{"compound": "Ba2NiPdO5", "space_group": "Cmc21, No. 36", "method": "r2SCAN+U", "volume of the unit cell [Å³]": 542.5, "number of atoms in the cell": 36, "volume per atom [Å³]": 15.07}
{"compound": "TiCoCu2", "space_group": "P4mm, No. 99", "method": "EAM (force field)", "remark": "doubtful: it relaxed to a cell whose proportions differ from the given one's by over 8%", "unit cell volume (4 atoms) [Å³]": 52.85, "volume per atom [Å³]": 13.21}
{"compound": "GaBr", "space_group": "C2/m", "method": "r2SCAN+rVV10", "cell volume V (8 atoms) [Å³]": 250.3}
{"compound": "Fe4MnRuPt4Ni2", "space_group": "P4mm, No. 99", "method": "HSE06", "remark": "doubtful", "cell volume (Z = 1) [Å³]": 165.3}
{"compound": "ScPtGe", "space_group": "Pnma, No. 62", "method": "PET-OMat-S (machine-learned potential)", "volume of the conventional unit cell [Å³]": 212.6, "number of atoms in the cell": 12}
{"compound": "HgMg3S2Se2", "space_group": "Pmm2, No. 25", "method": "PBEsol", "unit cell volume (8 atoms) [Å³]": 199.5}
{"compound": "Mo3W", "space_group": "Fm-3m, No. 225", "method": "PBEsol", "cell volume V (16 atoms) [Å³]": 246.7}
{"compound": "NbHfB2", "space_group": "Amm2, No. 38", "method": "OFR2", "cell volume (Z = 2) [Å³]": 95.97, "volume per atom [Å³]": 12.00}
{"compound": "KTh2Nb3O12", "space_group": "Cmc21, No. 36", "method": "r²SCAN", "conventional cell volume (72 atoms) [Å³]": 978.5}
{"compound": "RuPdSi", "space_group": "F-43m", "method": "r²SCAN", "volume of the conventional unit cell [Å³]": 178.0, "number of formula units Z": 4}
{"compound": "TiNbCAl", "space_group": "R3m, No. 160", "method": "PBEsol", "unit cell volume (hexagonal axes) [Å³]": 168.5, "number of formula units Z": 3}
{"compound": "Mo3Co", "space_group": "Pm-3n, No. 223", "method": "PET-OMat-S (machine-learned potential)", "unit cell volume [Å³]": 115.9, "number of atoms in the cell": 8, "volume per atom [Å³]": 14.49}
{"compound": "Rb2K4Mn2O5", "space_group": "P42/mnm, No. 136", "method": "PBE+U", "unit cell volume (Z = 2) [Å³]": 586.3}
{"compound": "MgPdSn", "space_group": "P63mc, No. 186", "method": "PBEsol", "unit-cell volume [Å³]": 115.0, "number of atoms in the cell": 6}
{"compound": "Cu2S", "space_group": "Cmcm, No. 63", "method": "PBEsol+U", "unit cell volume [Å³]": 192.0, "number of formula units Z": 4}
{"compound": "tetragonal Heusler Rh2FeSn", "method": "r²SCAN", "unit cell volume [Å³]": 119.4, "number of atoms in the cell": 8}
{"compound": "rock salt NaBr", "method": "PBE+D3", "unit cell volume (Z = 4) [Å³]": 212.8}
{"compound": "TiOS", "space_group": "P3m1", "method": "vdW-DF", "unit cell volume [Å³]": 49.91, "number of formula units Z": 1}
{"compound": "BaFeBe2H8", "space_group": "R-3m, No. 166", "method": "r²SCAN", "conventional cell volume (hexagonal axes) [Å³]": 452.5, "number of formula units Z": 3, "volume per atom [Å³]": 12.57}
{"compound": "ν-DyBO3", "space_group": "P-1, No. 2", "method": "r²SCAN", "conventional cell volume [Å³]": 221.4, "number of formula units Z": 4}
{"compound": "SnPd2Cu", "space_group": "P4/mmm", "method": "LDA", "cell volume (4 atoms) [Å³]": 58.52}
{"compound": "Tm5Co2Sb", "space_group": "I4/mcm, No. 140", "method": "PBE", "unit cell volume (Z = 4) [Å³]": 745.3, "volume per atom [Å³]": 23.29}
{"compound": "In4Al2AsSb5", "space_group": "P3m1, No. 156", "method": "r²SCAN", "cell volume V (Z = 1) [Å³]": 385.1, "volume per atom [Å³]": 32.09}
{"compound": "CsUPuO6", "space_group": "Imma, No. 74", "method": "r²SCAN", "unit-cell volume [Å³]": 694.1, "number of atoms in the cell": 36}